First-principles data

r2SCAN+rVV10 with HSE06 band edges run on Br1 I1 Pb1 (Pnma), Te dopant on an I site (remark: further charges may be stable) finished: no. of unpaired electrons for defect charge +3 = 0.00, no. of unpaired electrons for defect charge 0 = 1, no. of unpaired electrons for defect charge -1 = 0.00
r2SCAN with HSE06 band edges run on wurtzite AlN, B dopant on an Al site finished: no. of unpaired electrons for defect charge +1 = 1, no. of unpaired electrons for defect charge 0 = 0.00
r2SCAN with HSE06 band edges run on delafossite AgScO2 (R-3m), Mn on Sc's site finished: no. of unpaired electrons for defect charge +1 = 3, no. of unpaired electrons for defect charge 0 = 4, no. of unpaired electrons for defect charge -1 = 5
r2SCAN with HSE06 band edges run on SrMgP3O2N5 (P21/c), Li on Mg's site (remark: further charges may be stable) finished: no. of unpaired electrons for defect charge 0 = 1, no. of unpaired electrons for defect charge -1 = 0.00
r2SCAN+rVV10 with HSE06 band edges run on chalcopyrite MgSnAs2 (I-42d), interstitial Sn (remark: further charges may be stable) finished: no. of unpaired electrons for defect charge +2 = 0.00, no. of unpaired electrons for defect charge +1 = 1, no. of unpaired electrons for defect charge 0 = 0.00
r2SCAN with HSE06 band edges run on Ag1 P1 S1 (Pnma), P-site vacancy finished: no. of unpaired electrons for defect charge +1 = 0.00, no. of unpaired electrons for defect charge 0 = 1, no. of unpaired electrons for defect charge -1 = 0.00
r2SCAN+rVV10 with HSE06 band edges run on Ba3 N2 Sb2 Sr3 (P63/mmc), Sb-site vacancy, 2a (0, 0, 0) (remark: further charges may be stable) finished: no. of unpaired electrons for defect charge +2 = 1, no. of unpaired electrons for defect charge +1 = 0.00
r2SCAN with HSE06 band edges run on chalcopyrite BeSiN2 (I-42d), Be vacancy finished: no. of unpaired electrons for defect charge -1 = 1, no. of unpaired electrons for defect charge -2 = 0.00
r2SCAN+rVV10 with HSE06 band edges run on C9H5CrNO4 (P21/c), F on O's site, site 4e at 0.45 0.62 0.05 (remark: further charges may be stable) finished: no. of unpaired electrons for defect charge 0 = 1, no. of unpaired electrons for defect charge -1 = 0.00
r2SCAN+rVV10 with HSE06 band edges run on Ca5 Mg1 Te6 (C2/m), F dopant on a Te site, Wyckoff position 4i (0.26, 0, 0.74) finished: no. of unpaired electrons for defect charge +1 = 0.00, no. of unpaired electrons for defect charge 0 = 1, no. of unpaired electrons for defect charge -1 = 0.00
r2SCAN with HSE06 band edges run on norsethite BaMg(CO3)2 (R-3c), antisite Ba on the Mg sublattice (remark: further charges may be stable) finished: no. of unpaired electrons for defect charge +1 = 1, no. of unpaired electrons for defect charge 0 = 0.00, no. of unpaired electrons for defect charge -2 = 0.00
r2SCAN with HSE06 band edges run on Ag2ZnSiSe4 (I-4), Zn on Si's site (remark: further charges may be stable) finished: no. of unpaired electrons for defect charge 0 = 0.00, no. of unpaired electrons for defect charge -1 = 1, no. of unpaired electrons for defect charge -2 = 0.00
r2SCAN with HSE06 band edges run on CrVO4-type InPO4 (Cmcm), H at an interstitial site (remark: further charges may be stable) finished: no. of unpaired electrons for defect charge +1 = 0.00, no. of unpaired electrons for defect charge 0 = 1
r2SCAN with HSE06 band edges run on delafossite CuAlO2 (R-3m), O vacancy (remark: further charges may be stable) finished: no. of unpaired electrons for defect charge +2 = 0.00, no. of unpaired electrons for defect charge +1 = 1, no. of unpaired electrons for defect charge 0 = 0.00
r2SCAN with HSE06 band edges run on Cu2HgSnS4 (I-42m), Mn on Sn's site (remark: further charges may be stable) finished: no. of unpaired electrons for defect charge 0 = 3, no. of unpaired electrons for defect charge -2 = 5
r2SCAN with HSE06 band edges run on Al1 Ca3 P3 (Pnma), antisite Al on the P sublattice, multiplicity 4, Wyckoff letter c, fractional position 0.04, 0.25, 0.35 finished: no. of unpaired electrons for defect charge +2 = 0.00, no. of unpaired electrons for defect charge +1 = 1, no. of unpaired electrons for defect charge 0 = 2, no. of unpaired electrons for defect charge -1 = 1
r2SCAN+rVV10 with HSE06 band edges run on Li1 O2 Rb5 Te1 (P4/mmm), antisite O on the Te sublattice finished: no. of unpaired electrons for defect charge +1 = 1, no. of unpaired electrons for defect charge 0 = 0.00
r2SCAN with HSE06 band edges run on B1 O3 Sm1 (P-1), O-site vacancy, Wyckoff position 2i (0.03, 0.03, 0.77) (remark: further charges may be stable) finished: no. of unpaired electrons for defect charge +2 = 0.00, no. of unpaired electrons for defect charge 0 = 0.00, no. of unpaired electrons for defect charge -1 = 1, no. of unpaired electrons for defect charge -2 = 0.00
r2SCAN+rVV10 with HSE06 band edges run on Ag3 S4 Ta1 (P-43m), interstitial S (remark: further charges may be stable) finished: no. of unpaired electrons for defect charge 0 = 0.00, no. of unpaired electrons for defect charge -1 = 1, no. of unpaired electrons for defect charge -2 = 0.00
r2SCAN with HSE06 band edges run on Ge2 P2 Sr1 (P42mc), Ge-site vacancy, reduced coordinates (0.33, 0.5, 0.37), position 4e (remark: further charges may be stable) finished: no. of unpaired electrons for defect charge +2 = 0.00, no. of unpaired electrons for defect charge +1 = 1, no. of unpaired electrons for defect charge 0 = 0.00, no. of unpaired electrons for defect charge -4 = 0.00
r2SCAN with HSE06 band edges run on CeSiO4 (I41/amd), P on Si's site (remark: further charges may be stable; Its formation energy is below zero at every Fermi level, so either the crystal takes up this defect in bulk, or a competing phase that would limit it isn't listed) finished: no. of unpaired electrons for defect charge +1 = 0.00, no. of unpaired electrons for defect charge 0 = 1
r2SCAN with HSE06 band edges run on Ca1 Mg1 O7 P2 (P-1), Li dopant on a Mg site (remark: further charges may be stable) finished: no. of unpaired electrons for defect charge 0 = 1, no. of unpaired electrons for defect charge -1 = 0.00
r2SCAN with HSE06 band edges run on monoclinic Ga2Se3, N dopant on a Se site, 4a (0.16, 0.08, 0.38) (remark: further charges may be stable) finished: no. of unpaired electrons for defect charge 0 = 1, no. of unpaired electrons for defect charge -1 = 0.00
r2SCAN with HSE06 band edges run on orthorhombic Y2W3O12, F dopant on an O site, Wyckoff 8d, x = 0.24, y = 0.18, z = 0.48 finished: no. of unpaired electrons for defect charge +1 = 0.00, no. of unpaired electrons for defect charge 0 = 1, no. of unpaired electrons for defect charge -1 = 0.00
r2SCAN with HSE06 band edges run on Wadsley–Roth Nb9O21(PO4) (I-4), Mn dopant on a Nb site, at (x, y, z) = (0.11, 0.22, -0.01), Wyckoff 8g (remark: further charges may be stable; By its imaginary polar vibration the perfect crystal would distort at 0 K, and these numbers are for the undistorted form) finished: no. of unpaired electrons for defect charge +2 = 0.00, no. of unpaired electrons for defect charge -1 = 3, no. of unpaired electrons for defect charge -2 = 4
r2SCAN with HSE06 band edges run on fresnoite (Ba2TiSi2O8), O-site vacancy, 2a (0, 0, 0.78) (remark: further charges may be stable) finished: no. of unpaired electrons for defect charge +2 = 0.00, no. of unpaired electrons for defect charge +1 = 1, no. of unpaired electrons for defect charge 0 = 0.00
r2SCAN with HSE06 band edges run on ZrO2 (P42/nmc), interstitial Fe (remark: further charges may be stable) finished: no. of unpaired electrons for defect charge +4 = 2, no. of unpaired electrons for defect charge +3 = 1, no. of unpaired electrons for defect charge +1 = 3, no. of unpaired electrons for defect charge 0 = 2
r2SCAN with HSE06 band edges run on M'-YTaO4 (P2/c), Cl dopant on an O site, at (x, y, z) = (0.25, 0.08, 0.6), Wyckoff 4g finished: no. of unpaired electrons for defect charge +1 = 0.00, no. of unpaired electrons for defect charge 0 = 1, no. of unpaired electrons for defect charge -1 = 0.00
r2SCAN with HSE06 band edges run on BeP2 (C2/c), O on P's site, site 8f at 0.17 0.06 0.92 (remark: further charges may be stable) finished: no. of unpaired electrons for defect charge 0 = 1, no. of unpaired electrons for defect charge -1 = 0.00
r2SCAN with HSE06 band edges run on Ga1 N1 O2 Zn2 (Cmc21), Zn-site vacancy finished: no. of unpaired electrons for defect charge -1 = 1, no. of unpaired electrons for defect charge -2 = 0.00
r2SCAN with HSE06 band edges run on BaWO4-II, interstitial W finished: no. of unpaired electrons for defect charge +6 = 0.00, no. of unpaired electrons for defect charge +5 = 1, no. of unpaired electrons for defect charge +4 = 0.00, no. of unpaired electrons for defect charge +3 = 1, no. of unpaired electrons for defect charge +1 = 1, no. of unpaired electrons for defect charge 0 = 2
r2SCAN with HSE06 band edges run on Li2Mg2P3O9N (P213), O vacancy, site 12b at 0.01 0.89 0.21 (remark: further charges may be stable) finished: no. of unpaired electrons for defect charge +2 = 0.00, no. of unpaired electrons for defect charge 0 = 0.00, no. of unpaired electrons for defect charge -1 = 1, no. of unpaired electrons for defect charge -2 = 0.00